Calculated properties

1. orthorhombic magnesium metasilicate perovskite, conduction electrons: HSE06 with spin–orbit coupling maximum power factor divided by relaxation time at room temperature 2.7 ×10¹⁰ W/(m K² s), maximum power factor divided by relaxation time at 600 K 7.5 ×10¹⁰ W/(m K² s), maximum power factor divided by relaxation time at 900 K 13 ×10¹⁰ W/(m K² s)
2. LaPd₃Pt₂ [P6/mmm, No. 191]: DFT (r2SCAN) mean La Bader volume 20.7 Å³, mean Pd Bader volume 17.5 Å³, mean Pt Bader volume 19.1 Å³
3. LaRhPtGa₂ [P4/nmm, No. 129]: DFT (r2SCAN) average Bader charge of La 1.63 e, average Bader charge of Rh -1.18 e, average Bader charge of Pt -1.02 e, average Bader charge of Ga 0.28 e
4. Sr2SiSe2S2 [P21/m]: r2SCAN+rVV10 E above hull 43 meV/atom, cohesive energy 4.60 eV/atom, crystallographic density Dx 3.88 g cm⁻³
5. WNbSeTe3 [P3m1]: TM N(E) within ~0.4 eV of EF 0.497 states/eV per atom
6. Hf₂NbGe [P4/mmm, No. 123]: hybrid DFT (HSE06) lowest zone-center optical phonon frequency (negative if imaginary) 95.24 cm⁻¹
7. La2Zn2O5 [Pnma], (010) surface, ending in half a plane of O over La, from the bulk band edges: DFT (r2SCAN) surface ionization potential (IP) 4.35 eV
8. LuY₃O₆ [C2, No. 5]: DFT (r2SCAN) piezoelectric stress coefficient e33 maximized over crystal orientation 0.06 C/m2, longitudinal piezoelectric d constant maximised over direction 0.3 pC/N, maximum piezoelectric strain constant in shear 0.5 pC/N, hydrostatic charge coefficient dh (absolute value) 0.2 pC/N, maximum longitudinal g coefficient 2.4 mV m/N, (k_t²)_max 0.0 %
9. Rb₃CePu₃S₈ [R-3m, No. 166]: r2SCAN+rVV10 transport spin polarisation 100 %
10. RbLi₂F₃ [I4/mmm, No. 139]: DFT (r2SCAN) E_form -3.05 eV/atom
11. Ag₂GaAlO₄ [P-3m1, No. 164]: DFT (r2SCAN) magnetization M 0.00 μB per atom
12. ScSe2S [Cmcm]: r2SCAN+rVV10 shear modulus 32.5 GPa, Young's modulus 83.0 GPa, Poisson ratio 0.28, crystallographic density Dx 4.86 g cm⁻³, incompressibility K 53.3 GPa, universal anisotropy index A^U 3.2